Calculated properties

| crystal | space group | theory | remark | result |
|---|---|---|---|---|
| TiGe2 (titanium digermanide) | Immm | GGA-PBEsol | - | cell volume (Z = 2) 94.11 Å³; volume per atom 15.68 Å³ |
| Rh2NiZn4 | I4/mmm | HISS | - | cell volume (Z = 2) 198.9 Å³; volume per atom 14.21 Å³ |
| Ge3Si5 | P-4m2 | GFN1-xTB (tight binding) | - | cell volume (8 atoms) 182.7 Å³ |
| Ba2MnSbO6 | I4/mmm | r²SCAN | - | cell volume (20 atoms) 268.8 Å³ |
| NiAlF7 | P21 | r2SCAN+rVV10 | - | cell volume (36 atoms) 399.2 Å³; volume per atom 11.09 Å³ |
| VZn7 | Fm-3m | GGA-PBEsol | - | cell volume 439.8 Å³; number of atoms in the cell 32 |
| Lu6TeS12 | R-3 | r²SCAN | - | cell volume (hexagonal axes) 1292 Å³; number of atoms in the cell 57 |
| KBBr4 | Cmcm | GGA-PBE | - | cell volume 882.2 Å³; number of atoms in the cell 24 |
| La2PdCuGe2 | P-6m2 | PET-OMat-S (machine-learned potential) | - | cell volume 136.5 Å³; number of formula units Z 1 |
| Al4NAs3 | Amm2 | GGA-PBEsol | - | cell volume (16 atoms) 305.1 Å³; volume per atom 19.07 Å³ |
| Sc8Zn2In | C2/m | r²SCAN | - | cell volume 484.4 Å³; number of atoms in the cell 22 |
| InZnBi | Cm | r²SCAN | doubtful: it relaxed to a cell whose proportions differ from the given one's by over 8% | cell volume (12 atoms) 309.6 Å³ |
| Ni2Zn3Ge | Fd-3m | r²SCAN | - | cell volume (Z = 16) 1244 Å³ |
| BaZnF4 | Cmc21 | SevenNet-0 (machine-learned potential) | - | cell volume (24 atoms) 378.0 Å³; volume per atom 15.75 Å³ |
| Cs3KS2 | Imm2 | r²SCAN | - | cell volume 721.4 Å³; number of formula units Z 2 |
| Pb3C2Ge | P3m1 | PET-OMat-S (machine-learned potential) | - | cell volume 141.0 Å³; number of formula units Z 1; volume per atom 23.50 Å³ |